Computed values

Formula  Space group  Functional  Volume of the conventional unit cell (Z = 2) [Å³]
La2Ni2Zn  Immm  r2SCAN  203.4
orthorhombic Hf$_{3}$CP$_{2}$  Immm  optB86b-vdW  191.9